DFT results

crystal  space group  method  result
CdPtS2  P4/mmm, No. 123  PBEsol  conventional cell volume 69.32 Å³; number of atoms in the cell 4; volume per atom 17.33 Å³
Ga2Co2Ba  Fddd, No. 70  r2SCAN  unit cell volume 805.2 Å³; number of atoms in the cell 40
MoTa3Hf4Ge4  Pm, No. 6  BEEF-vdW  cell volume V (Z = 1) 216.8 Å³; volume per atom 18.07 Å³
Rh4Mn  I4/m, No. 87  r2SCAN  unit cell volume (10 atoms) 137.3 Å³
GeSe  Cmcm  rev-vdW-DF2  volume of the conventional unit cell 183.7 Å³; number of formula units Z 4
GaAlN2  Ima2  PBE  unit cell volume 358.4 Å³; number of formula units Z 8; volume per atom 11.20 Å³
Zn4HgS3Se2  Imm2, No. 44  r2SCAN  cell volume V (20 atoms) 439.6 Å³
Pd5Ag2Bi  I4/mmm  PET-MAD-S 1.6 (machine-learned potential)  unit cell volume (16 atoms) 267.1 Å³
PbLi2Br4  P4/mmm, No. 123  r2SCAN+rVV10  unit cell volume (7 atoms) 198.8 Å³
4H-tin disulfide  -  MACE-MPA-0+D3(BJ) (machine-learned potential)  unit cell volume 133.1 Å³; number of atoms in the cell 6
Pb2Mn  I4/mcm, No. 140  r2SCAN  volume of the conventional unit cell (Z = 4) 297.5 Å³
Sc2TiMnAu8  I4/mmm  r2SCAN  unit cell volume (24 atoms) 422.2 Å³
ZnCa2O2Cl2  I4/mmm, No. 139  PBE  unit cell volume (14 atoms) 237.3 Å³
LuOI (lutetium oxyiodide)  P4/nmm, No. 129  vdW-DF-cx  unit cell volume (Z = 2) 133.8 Å³
BaTaNO2  P4mm  r2SCAN  unit cell volume (Z = 1) 71.44 Å³; volume per atom 14.29 Å³
Sc2Te3 (scandium(III) telluride)  I41md, No. 109  PBEsol  unit cell volume 765.5 Å³; number of atoms in the cell 20